Crystal & Symmetry & Theory & Result \\
\hline
trigonal Ti$_{2}$SSe$_{3}$ & P3m1 & rev-vdW-DF2 & volume of the conventional unit cell 129.1 Å³; number of formula units Z 1 \\
rhombohedral Sn$_{4}$NiCu & R$\bar{3}$m & PET-OMat-S (machine-learned potential) & volume of the conventional unit cell (hexagonal axes) 393.0 Å³; number of formula units Z 3 \\